Calculated properties

At the r²SCAN level, orthorhombic NbNi$_{2}$Zn$_{2}$ (Cmmm) shows a hyperbolic bandwidth of 0.00 eV and an average interband contribution to Im(ε) in the 800–2500 nm range of 47.

According to r²SCAN, tetragonal NiPt$_{3}$Si$_{4}$Y$_{2}$ (P$\bar{4}$m2) has a hyperbolic bandwidth of 0.00 eV and an average interband contribution to Im(ε) in the 800–2500 nm range of 25.

At the r²SCAN level, orthorhombic Ca$_{2}$LaRh (Cmcm) shows a hyperbolic bandwidth of 0.00 eV and an average interband contribution to Im(ε) in the 800–2500 nm range of 33.

At the r²SCAN level, tetragonal Ag$_{4}$AlZn$_{4}$ (I4/mmm) shows a hyperbolic bandwidth of 0.00 eV and an average interband contribution to Im(ε) in the 800–2500 nm range of 42.

At the r²SCAN level, trigonal Ta$_{3}$V$_{2}$W$_{4}$ (P$\bar{3}$m1) shows a hyperbolic bandwidth of 0.00 eV and an average interband contribution to Im(ε) in the 800–2500 nm range of 33.

According to r²SCAN, orthorhombic Ca$_{3}$CuPd$_{3}$ (Cmcm) has a hyperbolic bandwidth of 0.00 eV and an average interband contribution to Im(ε) in the 800–2500 nm range of 27.

At the r²SCAN level, monoclinic Cu$_{3}$Ge$_{2}$Pd$_{4}$ (C2/m) shows a hyperbolic bandwidth of 0.00 eV and an average interband contribution to Im(ε) in the 800–2500 nm range of 32.

At the r²SCAN level, CaCu6Ga4 (P-6m2) shows a hyperbolic bandwidth of 0.00 eV and an average interband contribution to Im(ε) in the 800–2500 nm range of 48.

At the r²SCAN level, orthorhombic MgOSc$_{3}$ (Cmcm) shows a hyperbolic bandwidth of 0.00 eV and an average interband contribution to Im(ε) in the 800–2500 nm range of 28.

At the r²SCAN level, tetragonal B$_{2}$Co$_{2}$Nb (I4/mmm) shows a hyperbolic bandwidth of 0.00 eV and an average interband contribution to Im(ε) in the 800–2500 nm range of 32.

At the r²SCAN level, Nb2RhAu (P4/mmm) shows a hyperbolic bandwidth of 0.00 eV and an average interband contribution to Im(ε) in the 800–2500 nm range of 50.

At the r²SCAN level, hexagonal Al$_{3}$Hf$_{3}$Rh$_{2}$ (P$\bar{6}$2m) shows a hyperbolic bandwidth of 0.00 eV and an average interband contribution to Im(ε) in the 800–2500 nm range of 43.

According to r²SCAN, tetragonal BaZn$_{4}$ (I4/mmm) has a hyperbolic bandwidth of 0.00 eV and an average interband contribution to Im(ε) in the 800–2500 nm range of 34.

According to r²SCAN+rVV10, monoclinic AuSb$_{2}$Sn$_{4}$ (C2/m) has a hyperbolic bandwidth of 0.00 eV and an average interband contribution to Im(ε) in the 800–2500 nm range of 38.

According to r²SCAN, orthorhombic AlGa$_{3}$Mg (Cmce) has a hyperbolic bandwidth of 0.00 eV and an average interband contribution to Im(ε) in the 800–2500 nm range of 111.

At the r²SCAN level, tetragonal BaP$_{2}$Pt$_{2}$ (I4/mmm) shows a hyperbolic bandwidth of 0.00 eV and an average interband contribution to Im(ε) in the 800–2500 nm range of 16.

According to r²SCAN, hexagonal CaIn$_{2}$LaPd$_{4}$ (P$\bar{6}$m2) has a hyperbolic bandwidth of 0.00 eV and an average interband contribution to Im(ε) in the 800–2500 nm range of 26.

According to r²SCAN, rhombohedral AuRh$_{2}$Y$_{4}$ (R$\bar{3}$m) has a hyperbolic bandwidth of 0.00 eV and an average interband contribution to Im(ε) in the 800–2500 nm range of 31.

According to r²SCAN, tetragonal Ag$_{4}$Al$_{3}$Ca$_{2}$Zn (P$\bar{4}$m2) has a hyperbolic bandwidth of 0.00 eV and an average interband contribution to Im(ε) in the 800–2500 nm range of 32.

According to r²SCAN, orthorhombic Sc$_{3}$Zr$_{5}$ (Cmmm) has a hyperbolic bandwidth of 0.00 eV and an average interband contribution to Im(ε) in the 800–2500 nm range of 45.

According to r²SCAN, orthorhombic CaNiY (Cmcm) has a hyperbolic bandwidth of 0.00 eV and an average interband contribution to Im(ε) in the 800–2500 nm range of 35.

At the r²SCAN level, orthorhombic MgRuSi (Pnma) shows a hyperbolic bandwidth of 0.00 eV and an average interband contribution to Im(ε) in the 800–2500 nm range of 36.

At the r²SCAN level, tetragonal PdPtSi$_{2}$Y (P4/nmm) shows a hyperbolic bandwidth of 0.00 eV and an average interband contribution to Im(ε) in the 800–2500 nm range of 26.

According to r²SCAN, hexagonal In$_{4}$Pt$_{4}$Y (P6$_{3}$/mmc) has a hyperbolic bandwidth of 0.00 eV and an average interband contribution to Im(ε) in the 800–2500 nm range of 28.